r²SCAN predicts that the hafnium molybdenum nitride Hf5MoN6 [C2/m, monoclinic] has a visible light transmittance of a 10 nm film of 22 %, a bandwidth of hyperbolic dispersion of 0.25 eV and an interband ε2 averaged over 800–2500 nm of 19.
r²SCAN predicts that BaCa(CO3)2 [P21/m] (at 300 K) has a 50% thermal conductivity accumulation frequency at 100 nm grain size of 52 1/cm and a 90% thermal conductivity accumulation frequency at 100 nm grain size of 226 1/cm.
r²SCAN gives NaRa4CuO4(CO3)2 [I-42m, tetragonal] a net magnetic moment μ of 0.00 μB/atom.
r²SCAN gives the calcium niobium nitride CaNbN2 [R-3m, rhombohedral] a DOS at EF of 0.41 per eV per atom.
r²SCAN+U predicts that the (100) surface of Cu2NiO3 [Pmmn] (ending in Cu2NiO3 over Cu2NiO3) has a surface relaxation Δz of the outer Ni atoms (relative to the slab center, outward positive) of -0.02 Å, a surface relaxation Δz of the outer O atoms (relative to the slab center, outward positive) of 0.00 Å and a surface relaxation Δz of the outer Cu atoms (relative to the slab center, outward positive) of -0.02 Å.
PBEsol+DMFT predicts that intermetallic CoCu6 [C2/m, monoclinic] has a long-time d-shell moment in the paramagnet (maximum over sites) of 0.988 μB, an instantaneous d-shell moment (maximum over sites) of 1.606 μB and a quasi-particle mass in units of the bare band mass of 2.339.
r²SCAN+rVV10 predicts that Ba6IrP2Br3 [C2/m] (at 300 K) has an a-axis κph within one 100 nm crystallite of 1.3 W/mK, a lattice thermal conductivity along the b axis within a single 100 nm grain of 1.2 W/mK and a lattice thermal conductivity along the c axis within a single 100 nm grain of 0.89 W/mK.
r²SCAN predicts that intermetallic MnNi4Zn [C2/m, monoclinic] has an E_form of -0.12 eV atom⁻¹.